Calculated properties

crystal, space group, system, functional, remark, result
HfPdAs, "P-62m, No. 189", -, DFT-r2SCAN, -, N(EF) with SOC 0.55 per eV per atom
Pd3P deposited on InGaP2 (001), -, -, r2SCAN with HSE06 band edges, this method failed its lab check, φBn 0.94 eV; φBp 0.80 eV
BaFe2(PO4)2, "P1, No. 1", temperature: 300 K, r2SCAN+U, -, median mean free path of heat carriers 12 nm; median phonon group velocity (heat-carrying modes) 2.6 km s⁻¹; median lifetime of heat-carrying phonons 4.9 ps
HfZrTiNi2Pd2As4, "Pm, No. 6", -, DFT-r2SCAN, -, Hf 5d projected DOS at the Fermi level (states/eV per Hf atom) 0.10; Zr 4d projected DOS at the Fermi level (states/eV per Zr atom) 0.15; Ti 3d projected DOS at the Fermi level (states/eV per Ti atom) 0.23; Ni 3d projected DOS at the Fermi level (states/eV per Ni atom) 0.12; Pd 4d projected DOS at the Fermi level (states/eV per Pd atom) 0.054; As 4s projected DOS at the Fermi level (states/eV per As atom) 0.003
PdAu4In, C2/m, -, DFT-r2SCAN, -, stiffness matrix element C44 43.0 GPa; stiffness matrix element C55 25.2 GPa; stiffness matrix element C66 26.2 GPa; stiffness matrix element C15 1.4 GPa; stiffness matrix element C25 7.4 GPa; stiffness matrix element C35 -12.1 GPa
AlAs–InxAl1−xAs (x = 0.3125) heterointerface (substrate: GaAs(001)), -, -, HSE06+SOC, -, conduction band offset (In0.3125Al0.6875As relative to AlAs) 0.094 eV; valence band offset (AlAs relative to In0.3125Al0.6875As) -0.312 eV; calculated bandgap of AlAs 1.971 eV; calculated bandgap of In0.3125Al0.6875As 1.754 eV
Y5HfSb6, "C2/m, No. 12", -, r2SCAN+rVV10, -, mean Bader charge on yttrium atoms 1.71 e; mean Bader charge on hafnium atoms 1.66 e; mean Bader charge on antimony atoms -1.70 e
Ga3Se4, Pnnm, -, "PET-MAD, harmonic, on a structure that the potential relaxed and DFT didn't", -, "wavenumber of the lowest-lying q = 0 optical phonon computed with an ML potential (negative for an unstable mode) 21 1/cm; highest Γ-point phonon frequency without LO-TO splitting (machine-learning potential) 319 1/cm; lowest phonon frequency at cell-doubling wavevectors from a machine-learning potential (negative if imaginary) 13 1/cm; wavenumber of the largest imaginary mode from a machine-learned force field (written as negative, 0 if absent) 0 1/cm; maximum phonon frequency (machine-learning potential) 319 1/cm; average phonon frequency from a machine-learning interatomic potential 156 1/cm"
Ta2Zn2C, R-3m, -, SevenNet-l3i5 (machine-learned potential), -, formation enthalpy -0.24 eV per atom
C12H10I3N2Sb, P-1, -, r2SCAN+rVV10, -, V/N 14.7 A^3/atom
Pb2GeI6, "R-3m, No. 166", -, rVV10, -, C13 12.13 GPa; C33 25.44 GPa; C44 8.03 GPa; polycrystalline Poisson's ratio ν (Hill average) 0.299
MgPd2PtO6, "Cmmm, No. 65", "Al-for-Mg substitution, chemical potentials set by the host's decomposition products", r2SCAN with HSE06 band edges, -, defect formation energy at mid-gap 1.99 eV
La2Au3Zn6, "P-62m, No. 189", -, DFT-r2SCAN, -, V/N 20.1 A^3/atom
MnNi3S4, "P-43m, No. 215", -1.5% equibiaxial strain in (110), PBEsol+DMFT, -, largest lasting magnetic moment of any d shell in the paramagnetic regime 0.158 μB; instantaneous d-shell moment (maximum over sites) 1.980 μB; quasiparticle mass renormalization 1.343
PtAgAu4, "Cmc21, No. 36", -, DFT-r2SCAN, -, electronic density of states at the Fermi level N(EF) 0.33 per eV per atom
Li2LuYSe4, "P2/m, No. 10", -, DFT-r2SCAN, -, formation enthalpy -1.94 eV per atom
Sc3MgZn2, P4/mmm, -, DFT-r2SCAN, -, mean Bader charge on scandium atoms 1.30 e; mean Bader charge on magnesium atoms -0.31 e; mean Bader charge on zinc atoms -1.79 e
MgPb3Sn2S6, "P3m1, No. 156", -, r2SCANh, -, calculated band-gap energy 0.48 eV
TbPdGa, "Pnma, No. 62", -, DFT-r2SCAN, -, stiffness matrix element C44 43.0 GPa; stiffness matrix element C55 10.7 GPa; stiffness matrix element C66 20.0 GPa
C14H18Co2N2O14, P-1, -, r2SCAN+U+rVV10, -, N-site Vzz -8.04 ×10²¹ V/m²; ηQ(N) 0.41; size of the N NMR quadrupolar coupling CQ 3.97 MHz; frequency of the uppermost N NQR line 3.39 MHz; Co-site Vzz 11.4 ×10²¹ V/m²; ηQ(Co) 0.75
Cu4AuZn3, Pmma, -, DFT-r2SCAN, -, product of resistivity and electron mean free path along the least favourable axis 10.4 ×10⁻¹⁶ Ω m²
Ca2RuSbO6, "P21/c, No. 14", -, DFT-r2SCAN, -, conduction-band density-of-states effective mass 19 mₑ; CB effective density of states at 300 K 2.1e+21 cm^-3; energy of the next same-spin conduction band above the lowest conduction band 0.00 eV; hole effective mass 11 mₑ; valence-band density-of-states effective mass 16 mₑ; effective density of states in the valence band at 300 K 1.6e+21 cm^-3
AcAlIO6, "P312, No. 149", -, DFT-r2SCAN, -, net spin moment 0.11 μB per atom
Sr3V5O12, "Ia-3d, No. 230", -, r2SCAN+U, -, B0 129 GPa
NaSm3GeS7, P63, -, DFT-r2SCAN, -, "largest squared electromechanical coupling factor for thickness-shear vibration 16.5 %; maximum e31,f 1.33 C m⁻²; largest energy harvesting figure of merit e31,f²/ε 9.0 GPa"
anatase TiO2, -, Ti vacancy paired with a F-for-O substitution, DFT-r2SCAN, the host may rearrange around F_O–v_Ti(+1); the host may rearrange around v_Ti(0), pairing energy for (F(O)–V(Ti)) (q = +1) formed from F(O) (q = +1) + V(Ti) (q = 0) (> 0 is attractive) 0.47 eV
Rb2Ti2O5, "P-43m, No. 215", -, DD-r2SCANH with spin-orbit coupling, -, calculated band-gap energy 7.50 eV
Sc6IrTe2, "P-62m, No. 189", -, DFT-r2SCAN, -, minimum scandium–iridium bond distance d_min 2.67 Å; minimum scandium–tellurium bond distance d_min 3.01 Å
YZrCo6B4, "Pmmm, No. 47", -, DFT-r2SCAN, -, Y 4d projected DOS at the Fermi level (states/eV per Y atom) 0.12; Zr 4d projected DOS at the Fermi level (states/eV per Zr atom) 0.42; Co 3d projected DOS at the Fermi level (states/eV per Co atom) 0.25; B 2p projected DOS at the Fermi level (states/eV per B atom) 0.092
BiSbS3, "Pnma, No. 62", -, DFT-HSE06, -, calculated band-gap energy 1.86 eV
Pt2AuGa, "P4/mmm, No. 123", -, DFT-r2SCAN, -, Ga 4p PDOS per atom integrated over occupied states 2.2; occupied Ga 4p band center relative to the Fermi level -5.30 eV
Mo3Zn3N, "Fd-3m, No. 227", -, DFT-HSE06, -, calculated band-gap energy 0.00 eV